BaEuH2Br2 (space group P4mm) was studied in DFT (r2SCAN), where its size of the Eu NMR quadrupolar coupling C_Q equals 102 MHz, its highest ν_NQR(Eu) equals 30.5 MHz, its V_zz(H) equals 0.023 ×10²¹ V/m², its asymmetry parameter of the electric field gradient at H equals 0.59, its size of the H NMR quadrupolar coupling C_Q equals 0.0016 MHz and its highest ν_NQR(H) equals 0.0014 MHz. Within PBEsol with spin–orbit coupling, Y2AgAu3Al4 (space group P-4m2) is found to have a (1/ρ)(dρ/dT) at room temperature of 0.36 % per K, a specific electrical resistance at 77 K of 3.8 micro-ohm cm, a ρ_wire (8 nm, 300 K, best of three axes) of 28 micro-ohm cm, a current-weighted electron mean free path at room temperature of 6.7 nm, a transport relaxation time τ_tr (Drude model, 300 K) of 10 fs and a κ_el at room temperature from the Wiedemann–Franz relation of 35 W/mK. ZnSiSb2 (space group I-42d) was studied in r²SCAN+rVV10, where its vibrational free energy at 50 K equals 32 meV/atom, its vibrational free energy at 100 K equals 27 meV/atom, its vibrational free energy at 200 K equals 7 meV/atom, its vibrational free energy at 298 K equals -25 meV/atom, its vibrational free energy at 600 K equals -163 meV/atom and its vibrational free energy at 1000 K equals -405 meV/atom. Within r²SCAN+rVV10, Cs2Ac2PaSe6 (space group C2/m) is found to have an n-type DOS effective mass of 5.0 m₀, a conduction band effective density of states N_c at room temperature of 2.8e+20 cm^-3, an energy separation to the next conduction band of the same spin of 0.00 eV, a separation between the spin-up and spin-down conduction band minima of 0.14 eV, a hole density-of-states effective mass of 13 m₀ and an effective DOS N_v (T = 300 K) of 1.2e+21 cm^-3.